Calculated properties

Y3ScC2 (C2/m) by r2SCAN+rVV10 => Y 4d PDOS at E_F (states/eV/Y atom) 0.55, Sc 3d PDOS at E_F (states/eV/Sc atom) 0.42, C 2p PDOS at E_F (states/eV/C atom) 0.055
Ba6AuSe2I3 (C2/m) by r2SCAN+rVV10 => Ba 5d PDOS at E_F (states/eV/Ba atom) 0.56, Au 5d PDOS at E_F (states/eV/Au atom) 0.064, Se 4p PDOS at E_F (states/eV/Se atom) 0.032, I 5p PDOS at E_F (states/eV/I atom) 0.018